GeS2 [P42/nmc], temperature: 300 / Boltzmann equation in r2SCAN+rVV10 / mean phonon thermal conductivity κph at 300 K calculated using r2SCAN with van der Waals corrections 24.4 W/(m·K) / lattice thermal conductivity along the least conductive direction at 300 K (BTE, r2SCAN) 1.29 W/(m·K) / r2SCAN Boltzmann-transport lattice thermal conductivity anisotropy (highest/lowest direction) at 300 K 27.80 / mean relative phonon linewidth at 300 K (BTE, r2SCAN) 0.80 % / off-diagonal fraction κOD/κL at 300 K (BTE, r2SCAN) 1.00 %
BaTe2Tl2 [No. 166], temperature: 300 / Boltzmann equation in r2SCAN+rVV10 / mean phonon thermal conductivity κph at 300 K calculated using r2SCAN with van der Waals corrections 1.13 W/(m·K) / lattice thermal conductivity along the least conductive direction at 300 K (BTE, r2SCAN) 1.02 W/(m·K) / r2SCAN Boltzmann-transport lattice thermal conductivity anisotropy (highest/lowest direction) at 300 K 1.16 / mean relative phonon linewidth at 300 K (BTE, r2SCAN) 3.70 % / off-diagonal fraction κOD/κL at 300 K (BTE, r2SCAN) 12.00 %
spinel Al2MgS4, temperature: 300 / Boltzmann equation in r2SCAN+rVV10 / mean phonon thermal conductivity κph at 300 K calculated using r2SCAN with van der Waals corrections 11.1 W/(m·K) / lattice thermal conductivity along the least conductive direction at 300 K (BTE, r2SCAN) 11.14 W/(m·K) / r2SCAN Boltzmann-transport lattice thermal conductivity anisotropy (highest/lowest direction) at 300 K 1.00 / mean relative phonon linewidth at 300 K (BTE, r2SCAN) 1.33 % / off-diagonal fraction κOD/κL at 300 K (BTE, r2SCAN) 5.79 %
Mn3RbTe4Tl [No. 55], temperature: 300 / Boltzmann equation in r2SCAN+rVV10 (remark: without scattering by spins) / mean phonon thermal conductivity κph at 300 K calculated using r2SCAN with van der Waals corrections 0.32 W/(m·K) / lattice thermal conductivity along the least conductive direction at 300 K (BTE, r2SCAN) 0.21 W/(m·K) / r2SCAN Boltzmann-transport lattice thermal conductivity anisotropy (highest/lowest direction) at 300 K 1.85